DFT results

crystal  symmetry  method  electrons per atom (filled shells, Fe 3d)  band centre from the Fermi level (filled shells, Fe 3d) [eV]  electrons per atom (filled shells, Rh 4d)  band centre from the Fermi level (filled shells, Rh 4d) [eV]  electrons per atom (filled shells, Pt 5d)  band centre from the Fermi level (filled shells, Pt 5d) [eV]
monoclinic Fe-Rh-Pt compound FeRh2Pt8  C2/m  r2SCAN  6.4  -3.99  8.2  -2.68  8.9  -3.59